rhombohedral TlSnI3 (thallium tin triiodide) in R-3 by HISS → unit cell volume (hexagonal axes, Z = 6) 1438 Å³